Computed values

Formula  Symmetry  Method  Result
CrMnF$_{6}$  P$\bar{1}$  r²SCAN+U+rVV10  volume of the unit cell (Z = 1) 91.68 Å³
TiGeO4  Cmmm  PET-MAD-S 1.6 (machine-learned potential)  volume of the unit cell 118.6 Å³; number of atoms in the cell 12; volume per atom 9.883 Å³
Ra2BaLaPd4  Pmm2  r2SCAN meta-GGA  volume of the unit cell (8 atoms) 248.1 Å³; volume per atom 31.01 Å³
Cd5Se3Te2  I-4m2  PET-OMat-S (machine-learned potential)  volume of the unit cell 647.9 Å³; number of atoms in the cell 20
C$_{4}$H$_{10}$N$_{14}$O$_{3}$  P$\bar{1}$  r²SCAN+rVV10  volume of the unit cell (Z = 2) 551.2 Å³; volume per atom 8.890 Å³
CuGeAsTe  R3m  r²SCAN+rVV10  volume of the unit cell (hexagonal axes, 12 atoms) 290.5 Å³; volume per atom 24.21 Å³
NaAuBr2  R-3m  PET-OMat-S (machine-learned potential)  volume of the unit cell (hexagonal axes, 12 atoms) 313.9 Å³
CaC4S4  I41/amd  r2SCAN meta-GGA  volume of the unit cell (Z = 4) 859.6 Å³
BiLiTe$_{2}$  I4$_{1}$/amd  r²SCAN+rVV10  volume of the unit cell (Z = 4) 473.1 Å³
HfSSe  P3m1  optB88-vdW  volume of the unit cell (3 atoms) 71.98 Å³; volume per atom 23.99 Å³
D022 Ga$_{3}$Ta  -  r2SCAN meta-GGA  volume of the unit cell 124.4 Å³; number of formula units Z 2
KInO2  R-3m  MS-PBEl  volume of the unit cell (hexagonal axes, Z = 3) 180.9 Å³
Sn$_{4}$Pd$_{3}$RhBa$_{2}$  P$\bar{4}$m2  r2SCAN meta-GGA  volume of the unit cell (Z = 1) 242.6 Å³
CuAgCoMo  F$\bar{4}$3m  PET-OMat-S (machine-learned potential)  volume of the unit cell 220.5 Å³; number of atoms in the cell 16
LiGa$_{3}$  Pm$\bar{3}$m  DFT (PBEsol)  volume of the unit cell 63.67 Å³; number of formula units Z 1
CuRh$_{2}$Mg  C2/m  r2SCAN meta-GGA  volume of the unit cell (Z = 2) 110.8 Å³
Cr$_{2}$PdAg$_{2}$O$_{6}$  C2/m  r²SCAN+U  volume of the unit cell 287.3 Å³; number of atoms in the cell 22; volume per atom 13.06 Å³
Dy$_{16}$O$_{25}$  P1  r2SCAN meta-GGA  volume of the unit cell (Z = 1) 602.3 Å³
NiMoSiP  Pnma  DFT (PBE)  volume of the unit cell (16 atoms) 212.3 Å³
Ga$_{4}$LaSr  P6/mmm  revTPSS  volume of the unit cell (6 atoms) 145.5 Å³
Cu$_{4}$Mg$_{4}$LaCa  P$\bar{1}$  HSE06 hybrid DFT  volume of the unit cell 220.5 Å³; number of formula units Z 1
Cu$_{2}$NCl  C2  PET-OMAD-S (machine-learned potential)  volume of the unit cell (8 atoms) 112.6 Å³; volume per atom 14.07 Å³
MgLu$_{2}$O$_{4}$  Fd$\bar{3}$m  r2SCAN meta-GGA  volume of the unit cell 756.6 Å³; number of formula units Z 8
CdK$_{2}$Rb$_{2}$P$_{2}$  R$\bar{3}$m  r²SCAN+rVV10  volume of the unit cell (hexagonal axes) 789.0 Å³; number of atoms in the cell 21